Simulation summary

| Crystal | Symmetry | System | Theory | Remark | Result |
|---|---|---|---|---|---|
| BaAg2GeSe2S2 | Fmm2 | - | r2SCAN+rVV10 | - | formation energy per atom -0.9 eV per atom |
| calcium dialuminate | C2/c, No. 15 | V$_{O}$ center, 4e (0, 0.47, 0.25) | HSE06 | further charges may be stable | (2+/0) thermodynamic transition level above the valence band edge 3.33 eV; (2+/0) thermodynamic transition level below the conduction band edge 2.50 eV |
| In$_2$AlP$_2$Sb | Cm, No. 8 | cell parameters taken from In$_2$AlP$_2$As | mBJ | - | calculated E$_g$^dir 1.148 eV |
| Pd (111)/Nb$_2$O$_5$ (111) stack | - | - | r2SCAN+rVV10 | - | interface spacing 1.88 Å |
| marcasite lithium superoxide | Pnnm, No. 58 | - | r²SCAN | - | shear modulus 38 GPa; Young modulus 93 GPa |
| AuInS$_2$ | Pccm, No. 49 | - | r2SCAN+rVV10 | - | centroid of the occupied S 3p PDOS (E$_{VBM}$ = 0) -3.25 eV |
| cesium manganese bromide | P6$_3$/mmc, No. 194 | - | HSE06 | - | calculated band-gap energy 4.8 eV |
| CaSb$_2$F$_8$ | C2/m, No. 12 | - | r2SCAN+rVV10 shifted to the HSE06 gap | - | E$_{onset}$ (direct absorption, α = 1/μm) 6.15 eV; calculated optical absorption onset relative to E$_g$ 0.33 eV; E$_{onset}$ (direct absorption, α = 10/μm) 6.36 eV; direct optical absorption coefficient α at λ = 589 nm 0.00 per μm; limiting efficiency of a 0.5-micrometre-thick solar cell based on the direct absorption spectrum 0.0 % |
| Cs$_2$SnAs$_2$O$_6$ | P-3m1, No. 164 | - | r²SCAN | - | ⟨q$_{Bader}$⟩(Cs) 0.86 e; ⟨q$_{Bader}$⟩(Sn) 2.55 e; ⟨q$_{Bader}$⟩(As) 1.69 e; ⟨q$_{Bader}$⟩(O) -1.27 e |
| hexagonal WS$_2$ (0001)/trigonal GeO$_2$ (10-10) interface | - | - | r2SCAN+rVV10 | - | interface separation energy 0.265 J/m² |
| Ga$_6$AsP$_3$Sb$_2$ | P1, No. 1 | - | r²SCAN | - | formation energy per atom -0.4 eV per atom |
| Mg$_2$Pd$_3$As$_2$ | C2/m, No. 12 | - | r²SCAN | - | unscreened plasma frequency 3.97 eV; rms band velocity at the Fermi level 5.41 ×10⁵ m/s; ρ·λ 17.9 ×10⁻¹⁶ Ω m²; lowest free-carrier plasma energy 3.13 eV; largest intraband plasma frequency 4.51 eV; resistivity scaling figure of merit ρλ for the best axis 13.9 ×10⁻¹⁶ Ω m² |
| BaMgCdAs$_2$ | P3m1, No. 156 | - | r2SCAN+rVV10 | - | mean Bader basin volume V$_{Bader}$ of Ba 27.6 Å^3; mean Bader basin volume V$_{Bader}$ of Mg 7.3 Å^3; mean Bader basin volume V$_{Bader}$ of Cd 23.2 Å^3; mean Bader basin volume V$_{Bader}$ of As 38.3 Å^3 |
| NaLiSeO4 | I-4 | - | PBEsol | - | lowest zone-centre optic mode frequency (negative when imaginary) 116.3 cm⁻¹; average high-frequency dielectric constant 2.367; mean phonon thermal conductivity κ$_{ph}$ at a temperature of 300 K 1.430 W m-1 K-1; κ$_L$ perpendicular to c at 300 K 1.591 W m-1 K-1; lattice thermal conductivity κ$_L$ along c at 300 K 1.107 W m-1 K-1; isotopically pure lattice thermal conductivity κ$_{pure}$ at 300 K, averaged over x, y and z 1.433 W m-1 K-1 |
| KNi$_2$P$_2$ | C2/m, No. 12 | - | r²SCAN | - | electric field gradient V$_{zz}$ at K 1.89 ×10²¹ V/m²; quadrupole asymmetry parameter for potassium 0.53; abs(C$_Q$) for K 2.76 MHz; position of the highest-frequency peak in the potassium NQR spectrum 1.44 MHz; electric field gradient V$_{zz}$ at Ni 3.04 ×10²¹ V/m²; quadrupole asymmetry parameter for nickel 0.99 |
| film of hexagonal MoSe$_2$ (0001) on cubic ZnSe (100), coincidence cell 2 | - | - | r2SCAN+rVV10 with HSE06 band edges | - | valence band offset E$_v$(MoSe$_2$) − E$_v$(ZnSe) 0.0364 eV; conduction band offset E$_c$(MoSe$_2$) − E$_c$(ZnSe) -0.904 eV |